r2SCAN+rVV10 gives Ga1 Li2 Se4 Tl1 (I4̄) an elastic constant (C16) of -0.8 GPa.

r2SCAN gives a (1 1 2) slab of TiAl3-type Pd₃In (I4/mmm) a work function of 4.76 eV.

r2SCAN+rVV10 predicts that C₆H₈AgIN₂ (P1̄) has an elastic constant (C11) of 19.6 GPa, an elastic constant (C12) of 10.5 GPa, an elastic constant (C13) of 12.8 GPa, an elastic constant (C22) of 13.4 GPa, an elastic constant (C23) of 11.5 GPa and an elastic constant (C33) of 21.7 GPa.

r2SCAN gives Ag9 Al2 Sn1 (P4/mmm) a resistivity times mean free path along worst axis of 12.3 ×10⁻¹⁶ Ω m².

r2SCAN predicts that K2 O2 Sn1 (P1̄) has a density of 3.49 g/cm³, an energy above competing phases of -9 meV/atom and a cohesive energy of 3.67 eV/atom.

r2SCAN predicts that O6 Pd1 Sb2 (P3̄1m) has an electron effective mass of 2.80 m_e.

HSE06 gives Br7 Cs1 Sn3 (C2/m) a calculated band gap of 2.52 eV.

r2SCAN predicts that As2 Cu3 Pd4 (P3̄m1) has an interband ε2 (0.5 eV) of 63, an interband ε2 (0.75 eV) of 43, an interband ε2 (1 eV) of 31, an interband ε2 (1.25 eV) of 17, an interband ε2 (1.5 eV) of 16 and an interband ε2 (2 eV) of 14.

r2SCAN predicts that As1 K1 O6 Te1 (P3̄1c) has a magnetic moment of 0.00 μB/atom.

r2SCAN predicts that B4 Cr3 Mo3 (Amm2) has an electrons per atom (filled shells, Mo 4d) of 5.1, a band centre from the Fermi level (filled shells, Mo 4d) of -3.78 eV, an electrons per atom (filled shells, Cr 3d) of 5.0, a band centre from the Fermi level (filled shells, Cr 3d) of -2.53 eV, an electrons per atom (filled shells, B 2p) of 2.5 and a band centre from the Fermi level (filled shells, B 2p) of -4.59 eV.

PET-OMat-S (machine-learned potential) gives As1 Er1 Ni1 (F4̄3m) a bulk modulus of 112 GPa.

r2SCAN predicts that Sc4InGeN2 (P-6m2) has a unscreened plasma energy of free electrons of 3.97 eV, a least unscreened plasma energy over polarisations of 1.16 eV, a lowest plasmon of 13.36 eV, a plasmonic quality −ε1/ε2 at 633 nm of 0.11 and a sunlight absorbed by an opaque piece of 45 %.

HSE06 + SOC gives electron transport in monoclinic potassium hexachlorostannate a Seebeck coefficient at 300 K (doping 1e+18 per cm³) of -436 μV/K, a Seebeck coefficient at 300 K (doping 1e+19 per cm³) of -243 μV/K, a Seebeck coefficient at 300 K (doping 1e+20 per cm³) of -86 μV/K and a Seebeck coefficient at 300 K (doping 1e+21 per cm³) of -16 μV/K.

r2SCAN+U+rVV10 predicts that KTl3Mn2Cl9 (P-3m1) has a quadrupole coupling size (Mn) of 9.72 MHz and a highest NQR line (Mn) of 2.92 MHz.

r2SCAN+rVV10 predicts that the Mo(111)/1L MoTe₂ junction has a unrelaxed work of separation of 1.628 J/m², a spacing of 2.129 Å, a work function of the contact of 4.050 eV and a change of vacuum level on adding the sheet of 0.187 eV.

r2SCAN gives Au3 Ba2 Pt1 Sn4 (P4̄m2) a permittivity at 633 nm (ε1) of -6.4 and a permittivity at 633 nm (ε2) of 16.

HSE06 gives tokyoite (Ba₂MnV₂O₈(OH)) a calculated band gap of 2.40 eV.

r2SCAN predicts that Ca4ZrPd5 (P4/mmm) has an elastic constant (C11) of 104 GPa, an elastic constant (C12) of 65.2 GPa, an elastic constant (C13) of 46.0 GPa, an elastic constant (C33) of 112 GPa, an elastic constant (C44) of 27.9 GPa and an elastic constant (C66) of 31.6 GPa.

BEEF-vdW predicts that In3 Pb1 (Pm3̄m) (remark: without LO-TO splitting) has a highest zone-center phonon of 88 cm-1.

r2SCAN gives Ni1 Sc1 Si2 Zr1 (C2/m) a shear modulus of 86.6 GPa, a Young's modulus of 217 GPa, a Poisson ratio of 0.25, a density of 5.22 g/cm³, a hydrostatic bulk modulus of 144 GPa and a universal anisotropy index of 0.11.

r2SCAN+rVV10 predicts that P3 Sb1 Sn2 Zn2 (C2) has a lattice thermal conductivity along a at 300 K by the Boltzmann equation in r2SCAN of 17.86 W/(m K), a lattice thermal conductivity along b at 300 K by the Boltzmann equation in r2SCAN of 17.55 W/(m K), a lattice thermal conductivity along c at 300 K by the Boltzmann equation in r2SCAN of 19.96 W/(m K), a free path beyond which half of the heat is carried at 300 K by the Boltzmann equation in r2SCAN of 228.5 nm, a mean lattice thermal conductivity with one isotope of each element at 300 K by the Boltzmann equation in r2SCAN of 19.73 W/(m K) and a share of the heat-carrying phonons' scattering that is by four-phonon collisions in r2SCAN with dispersion forces at 300 K of 14.1 %.

HSE12 gives Ba1 Cu1 Ge3 (I4mm) (on the lattice of BaAuGe3) (remark: without LO-TO splitting) a highest zone-center phonon of 206 cm-1.

r2SCAN predicts that Gd2 Pt4 Si3 Zn1 (P4̄m2) has an electrons per atom (filled shells, Gd 5d) of 2.2, a band centre from the Fermi level (filled shells, Gd 5d) of -2.95 eV, an electrons per atom (filled shells, Gd 4f) of 7.1, a band centre from the Fermi level (filled shells, Gd 4f) of -5.49 eV, an electrons per atom (filled shells, Pt 5d) of 9.0 and a band centre from the Fermi level (filled shells, Pt 5d) of -4.23 eV.

DD-RSH-CAM gives a native scandium interstitial (Scᵢ) in yttrium scandate (Ibca) (remark: further charges may be stable) a transition level above valence band (-1/-2) of 6.14 eV, a transition level below conduction band (-1/-2) of 0.81 eV, a transition level above valence band (-2/-3) of 6.47 eV and a transition level below conduction band (-2/-3) of 0.47 eV.